When RbSbS3 (P2_1) is calculated with r2SCAN+rVV10, the electron effective mass along an axis tilted 18 degrees from [10−1] is 0.55 m_e, the effective electron mass in the b direction is 0.86 m_e and the electron effective mass along an axis tilted 11 degrees from [101] is 1.3 m_e. We ran r2SCAN on Lu2TiO5 (Cmcm) and found that its conduction-band effective mass along a is 3.2 m_e, its electron m* (∥ c) is 6.9 m_e and its effective electron mass in the b direction is 10 m_e. When Cs2MnNp2S6 (C2/m) is calculated with r2SCAN+rVV10, the conduction-band effective mass along a is 17 m_e and the effective electron mass in the b direction is 20 m_e. When Na2FeSe2 (Ibam) is calculated with r2SCAN, the electron m* (∥ c) is 1.7 m_e, the effective electron mass in the b direction is 6.9 m_e and the conduction-band effective mass along a is 19 m_e. When KCrP2O5S2 (C2) is calculated with r2SCAN, the electron effective mass along an axis tilted 2 degrees from [10−1] is 0.62 m_e, the effective electron mass in the b direction is 7.3 m_e and the electron effective mass along an axis tilted 9 degrees from [101] is 24 m_e. We ran r2SCAN+rVV10 on C19H17BrO2 (P2_1) and found that its effective electron mass in the b direction is 2.0 m_e, its m_e* (3° from [001]) is 14 m_e and its electron mass in a direction 3° away from the perpendicular to the b–c plane is 22 m_e. When C16H12Br2CuN8 (P-1) is calculated with r2SCAN+rVV10, the m_e* at 11° from b is 4.1 m_e and the m_e* (15° from [001]) is 7.8 m_e. We ran r2SCAN on BaCuIO6 (P312) and found that its m_e* in the ab plane is 9.3 m_e and its electron m* (∥ c) is 14 m_e. When ordered Sr0.8Ca0.2Te (I4/mmm) is calculated with r2SCAN+rVV10, the m_e* in the ab plane is 0.35 m_e and the electron m* (∥ c) is 0.40 m_e. When ScAsO4·H2O (P-1) is calculated with r2SCAN, the electron effective mass along an axis tilted 6 degrees from [111] is 1.6 m_e, the electron effective mass along an axis tilted 22 degrees from [01−1] is 2.5 m_e and the electron effective mass along an axis tilted 24 degrees from [10−1] is 4.2 m_e. We ran r2SCAN on ordered Mg0.5Hg0.5SiP2 (I-4) and found that its m_e* in the ab plane is 0.29 m_e and its electron m* (∥ c) is 0.68 m_e. When Tl3Tm2BiTe6 (C2/m) is calculated with r2SCAN+rVV10, the effective mass of electrons in the [10−1] direction is 0.11 m_e, the effective electron mass in the b direction is 0.51 m_e and the electron effective mass along an axis tilted 6 degrees from [101] is 0.55 m_e. We ran r2SCAN+rVV10 on C4H8N6 (P2_1/c) and found that its m_e* (4° from [001]) is 2.3 m_e, its effective electron mass in the b direction is 3.9 m_e and its electron mass in a direction 4° away from the perpendicular to the b–c plane is 26 m_e. We ran r2SCAN+rVV10 on RbAgThSe3 (Cmcm) and found that its conduction-band effective mass along a is 0.67 m_e, its effective electron mass in the b direction is 1.3 m_e and its electron m* (∥ c) is 2.8 m_e. We ran r2SCAN on Na3YNp2S6 (C2/m) and found that its conduction-band effective mass along a is 0.34 m_e, its effective electron mass in the b direction is 0.35 m_e and its effective electron mass along c* is 0.76 m_e. We ran r2SCAN on CdIn2F8 (C2/m) and found that its electron effective mass along an axis tilted 6 degrees from [10−1] is 0.42 m_e, its effective electron mass in the b direction is 0.47 m_e and its electron effective mass at 22° from the normal to the ab plane is 0.49 m_e.